Computed values

formula & symmetry & case & theory & formation energy from the elements [eV/atom] & expt. \\
\hline
SnMo2Se5 & P-1 & - & r²SCAN+rVV10 & -0.67 & - \\
PaP2O7 & No. 19 & - & DFT-r2SCAN & -2.86 & - \\
Sn2GaZr5 & No. 140 & - & DFT-r2SCAN & -0.65 & - \\
Tb16AlP15 & Im-3m & - & DFT-PBEsol & -1.53 & - \\
Ru2CeGe2 & No. 139 & - & r²SCAN+rVV10 & -0.71 & - \\
Cs3AcSc2Te6 & C2/m & - & r²SCAN+rVV10 & -1.55 & - \\
C39H32CuIOP2 & P1 & - & r²SCAN+rVV10 & -0.02 & - \\
AlAuZr6 & No. 123 & - & DFT-r2SCAN & -0.29 & - \\
iron monoaluminide & No. 221 & - & PET-OMATPES (a learned potential that was trained on r²SCAN), at its own relaxed structure and not DFT's & -0.14 & formation enthalpy -12.2 kcal/mol, or -0.265 eV/atom (B2) \\
Mn6Ti5Ge7O30 & P-1 & - & r²SCAN+U & -2.38 & - \\
LaGa2Si2 & P-3m1 & - & DFT-r2SCAN & -0.40 & - \\
La2CaSbN & No. 123 & - & PET-MAD-S 1.6 (machine-learned potential) & -1.21 & - \\
Zn2Mg2S2SeTe & No. 6 & 2 + 2 superlattice & DFT-HSE06 & -1.07 & - \\
PtRh2Sr2 & No. 71 & - & DFT-PBEsol & -0.37 & - \\
La2Au2Cu3Pt & Cm & - & PET-MAD-S 1.6 (machine-learned potential) & -0.54 & - \\
ScRuZn4 & F-43m & - & DFT-r2SCAN & -0.36 & - \\
FeZrSb & No. 216 & no spin & DFT-r2SCAN & -0.30 & - \\
magnesium gallium selenide & No. 166 & - & r²SCAN+rVV10 & -0.91 & - \\
Ga2AgLiO4 & No. 7 & - & DFT-HSE06 & -1.65 & - \\
ZrYP2 & No. 123 & - & DFT-r2SCAN & -1.65 & - \\
Lu2MoO6 & C2/c & - & DFT-r2SCAN & -3.16 & - \\
W3HfB4 & No. 25 & - & PET-OMAD-S (machine-learned potential) & -0.55 & - \\
Zn2SrAsP & No. 156 & - & DFT-r2SCAN & -0.82 & - \\
Cs2KV2F7 & I4/mmm & - & r²SCAN+U & -3.04 & - \\